Calculated properties

strained cells' stresses (r²SCAN) predicts that Zn3TeS2 (Cc) has a longitudinal elastic constant cl (input to AMSET) of 108 GPa.
strained cells' stresses (r²SCAN+rVV10) predicts that HgP2 (Pna2_1, No. 33) (temperature: 600, bands: hse06, carriers: holes, doping: 19) has a longitudinal elastic constant cl (input to AMSET) of 110 GPa.